SiO2 (silica) in #182, free holes / r²SCAN with spin–orbit coupling / maximum S²σ/τ at 300 K: 20 ×10¹⁰ W/(m K² s)
C6H8FeN10O2S2 in #15 / r²SCAN+rVV10 / μ0M: 0.13 T / spin polarization at the Fermi level: -100 %
NiRuCaSi2 in #119 / DFT-PBEsol / volume: 16 Å³ per atom
Ga6Sr in #221 / DFT-PBEsol / volume: 29 Å³ per atom
SrBaLi2As2 in #164, cell parameters taken from Li2BaSrP2 / PBE0 / theoretical bandgap energy: 2.2 eV
ZrNH in F-43m / DFT-PBEsol / min. optical phonon freq. at Γ (imag. as negative): 353.8 1/cm
BaTaO2N (barium tantalum oxynitride) in #123, free holes / HSE06 with spin–orbit coupling / thermopower S with 1e+18 carriers/cm³ at 900 K: 755 μV K⁻¹ / thermopower S with 1e+19 carriers/cm³ at 900 K: 558 μV K⁻¹ / thermopower S with 1e+20 carriers/cm³ at 900 K: 368 μV K⁻¹ / thermopower S with 1e+21 carriers/cm³ at 900 K: 208 μV K⁻¹
ringwoodite (magnesium orthosilicate), Mg vacancy / r²SCAN with HSE06 band edges / (-1/-2) level relative to the valence band maximum: 2.72 eV / (-1/-2) level's depth below the conduction band minimum: 4.26 eV
CoSi2(001)/Si0.5Ge0.5(001) interface with interstitial O, 1.62×10¹⁴ cm⁻² / DFT-r2SCAN (remark: the contact is strongly strained; an idealized interface; this method failed its lab check) / bulk-to-interface segregation energy ΔE_seg (Si0.5Ge0.5 bulk reference): -0.11 eV / bulk-to-interface segregation energy ΔE_seg (CoSi2 bulk reference): -1.35 eV / energy change on moving the impurity from the interior of Si0.5Ge0.5 to the interior of CoSi2: 1.24 eV
Sn4SeTe7 in #8, cell parameters taken from Mo4SeTe7 / DFT-HSE06 / theoretical bandgap energy: 0.0 eV
CuLi2PSe4 in #82 / DD-r²SCANH with spin-orbit coupling / theoretical bandgap energy: 2.6 eV
wurtzite BP in P63mc, O on P's site, in the growth that favours it most / r²SCAN with HSE06 band edges / formation energy in the +1 charge state with the Fermi level at the valence band maximum: 4.36 eV / formation energy in the 0 charge state with the Fermi level at the valence band maximum: 4.38 eV / formation energy in the -1 charge state with the Fermi level at the valence band maximum: 6.00 eV
Al2VTi3N2 in #156 / DFT-r2SCAN / log-log slope of magnetic moment versus volume: 5.39 / bulk modulus −V(∂P/∂V): 164 GPa
GaIn2Ca7 in #15 / DFT-r2SCAN / μ_In: 0.18 μB / μ_Ga: 0.16 μB
In4ZrSc5 in #123 / DFT-r2SCAN / μ0M: 0.019 T / spin polarization at the Fermi level: 1 %
Y2C3N6 in #12, biaxial ε∥ = -3%, (001) plane / DFT (LDA) / theoretical bandgap energy: 2.2 eV
SnBa4GeSeS7 in #1 / DFT-PBEsol / K0: 29 GPa
Zr8Au in I4/mmm, (100) surface, 9.5 Å film / DFT-HSE06 / theoretical bandgap energy: 0.0 eV
glassy Si0.4286N0.5714, interstitial Pt, ⟨…⟩ over sites / DFT-HSE06 (remark: this method missed its lab check in oxides; a learned potential made the glass) / -1 → 0 charge transition level above the valence band top, atoms fixed in the relaxed structure of charge state -1: 2.28 eV / vertical transition level (-1 → 0), depth below the conduction band minimum: 1.96 eV
W2VCN2 in #187, Mo incorporated on the W sublattice, on 1 of 8 sublattice sites / PET-OMat-S (machine-learned potential) / substitution energy: -0.2 eV
NbCu3Te3S in #160 / r²SCAN+rVV10 and r²SCAN / αe: 0.102 / electron polaron stabilization energy: 2.6 meV / electron polaron effective mass: 1.0 m₀ / hole polaron coupling constant (Froehlich alpha): 0.063 / hole polaron binding energy: 1.6 meV / hole polaron effective mass: 0.39 m₀
Zn2PtTa4 in #65, (131) facet / DFT-r2SCAN / WF: 4.4 eV
PtCoF6 in #163, at T = 300 K / r²SCAN+U / lattice thermal conductivity along the a axis: 5.5 W/m-K / lattice thermal conductivity κl in the b direction: 5.5 W/m-K / c-axis phonon thermal conductivity kph: 7.7 W/m-K
Sr(ClO4)2·9H2O in #63 / r²SCAN with spin–orbit coupling / SOC-corrected r2SCAN band gap: 6.23 eV
Fm-3m CdO(100) on I-42d AgAlTe2(101) / r²SCAN+rVV10 / work of separation: 1.05 J/m^2 / closest atomic contact across the interface: 1.75 Å / interfacial dipole shift: -1.24 eV
AgCu17Ba3P6 in #12 / DFT-r2SCAN / DOS at EF: 0.24 per eV per atom
Ba3STeSe in #10, superlattice with a 1 + 1 repeat / PET-OMAD-S (machine-learned potential) / volume: 36 Å³ per atom
AuAgRuV in #47 / DFT (LDA) / electronic density of states near the Fermi level (within about 0.2 eV): 0.723 states/eV per atom / DOS spin polarization near EF: 68.50 % / largest atomic spin magnetic moment: 1.214 μB
PtLaI in #164, atomically thin sheet, 2 monolayers / vdW-DF-cx / cleavage energy: 0.3 J/m^2
BiNb in #51 / r²SCAN+rVV10 / absorption cross section per unit volume of a small sphere in water from 400 to 700 nm: 11 μm²/μm³ / absorption cross section per unit volume of a small sphere in water from 700 to 1350 nm: 4.0 μm²/μm³
Be2(BO3)F in R-3c, holes / HSE06 with spin–orbit coupling / thermopower S with 1e+18 carriers/cm³ at 300 K: 657 μV K⁻¹ / thermopower S with 1e+19 carriers/cm³ at 300 K: 459 μV K⁻¹ / thermopower S with 1e+20 carriers/cm³ at 300 K: 266 μV K⁻¹ / thermopower S with 1e+21 carriers/cm³ at 300 K: 104 μV K⁻¹
Fe2GeO5 in Pbam / DFT-HSE06 / theoretical smallest direct gap: 3.74 eV / crystallographic density Dx: 4.41 g/cc